Calculated properties

Pt5IrLa8 (I-4, no. 82) | r2SCAN meta-GGA | minimum lanthanum–iridium bond distance d_min 2.85 Å | minimum lanthanum–platinum bond distance d_min 2.91 Å